cobalt(II) oxide (CoO) (#186) by GGA-PBEsol (remark: not the ground state) → unit cell volume 36.86 Å³, number of formula units Z 2
K-Cd-Bi compound KCdBi (#194) by r²SCAN → volume of the unit cell (Z = 2) 222.4 Å³
Ta-W-Mo compound Ta4W2Mo3 (#164) by GGA-PBEsol → unit cell volume (Z = 1) 146.9 Å³
10H-zinc sulfide by GGA-PBE → unit cell volume 400.7 Å³, number of formula units Z 10
Pb2HfTiO6 (P4/mmm) by r²SCAN → cell volume V 131.9 Å³, number of atoms in the cell 10
LuSbSe (#139) by GGA-PBEsol → unit-cell volume (Z = 4) 284.2 Å³
NaSbSe3 (#12) by PET-OMat-S (machine-learned potential) → cell volume 625.8 Å³, number of atoms in the cell 20
Zr3Rh (Pm-3n) by MS-B86bl → volume of the unit cell (8 atoms) 158.9 Å³, volume per atom 19.86 Å³